First-principles data

UppASD on a fit to orders in HSE06 predicts that CoF3 [C2/c] has an AFM transition temperature T_N (as used in spin dynamics) of 475 K, a maximum spin-wave frequency at room temperature of 11.5 THz and a magnon linewidth at the top of the spin-wave spectrum (300 K) of 1.7 THz.